DFT results

InF₂ (C2/m) / r2SCAN / rms vibrational amplitude of indium along a single axis at T = 298 K 0.119 angstrom / rms vibrational amplitude of fluorine along a single axis at T = 298 K 0.128 angstrom
CoAs2O6 (P-31m) / r2SCAN+U / rms vibrational amplitude of cobalt along a single axis at T = 298 K 0.070 angstrom / rms vibrational amplitude of arsenic along a single axis at T = 298 K 0.054 angstrom / rms vibrational amplitude of oxygen along a single axis at T = 298 K 0.066 angstrom